Computed values

Crystal & Space group & Case & Method & Remark & Result & experiment \\
\hline
Ga₅Cu₁₂Dy₂ & R-3m, #166 & - & r²SCAN & - & stiffness matrix element C11 191 GPa; stiffness matrix element C12 90.8 GPa; stiffness matrix element C13 82.7 GPa; stiffness matrix element C33 223 GPa; stiffness matrix element C44 46.3 GPa; stiffness matrix element C14 0.3 GPa & - \\
CdMgTeSe & I2₁2₁2₁, #24 & electron transport & HSE06 with spin–orbit coupling & - & absolute Seebeck coefficient S(T = 300 K) at doping level N = 1e+18 cm⁻³ -270 uV/K; absolute Seebeck coefficient S(T = 300 K) at doping level N = 1e+19 cm⁻³ -105 uV/K; absolute Seebeck coefficient S(T = 300 K) at doping level N = 1e+20 cm⁻³ -28 uV/K & - \\
crystalline Ti3Os on amorphous HfO2 with 4.5 O/nm² between them & - & - & r²SCAN & a learned potential made the glass & vacuum work function of the separated metal slab 4.224 eV; unrelaxed work of separation 4.007 J m⁻² & - \\
cubic InP & F-43m, #216 & - & r²SCAN & - & optical dielectric constant calculated with r2SCAN 9.62 & electronic permittivity = 9.52 (cubic) \\
Sb2TeS2 & R3m & electrons & HSE06 with spin–orbit coupling & - & absolute Seebeck coefficient S(T = 900 K) at doping level N = 1e+18 cm⁻³ -122 uV/K; absolute Seebeck coefficient S(T = 900 K) at doping level N = 1e+19 cm⁻³ -334 uV/K; absolute Seebeck coefficient S(T = 900 K) at doping level N = 1e+20 cm⁻³ -177 uV/K & - \\
layered perovskite Sr2RuO4 & I4/mmm & Sc substituting for Sr, 1 in 10 & r2SCAN+rVV10 & - & substitution energy E_sub -0.49 eV & - \\
Na2CeVO4 & P2/m & - & r2SCAN+U & - & spacing between the uppermost valence band and the next one of like spin 0.01 eV & - \\
V₂Y₂O₇ & P-1, #2 & - & r2SCAN+U & - & maximum phonon frequency 873 cm-1; frequency of the highest longitudinal optical (LO) mode at the Γ point 871 cm-1; average phonon wavenumber 362 cm-1; Debye temperature θD from the average phonon frequency 695 K; largest phonon band gap 0 cm-1; zero-point vibrational energy 67.3 meV/atom & - \\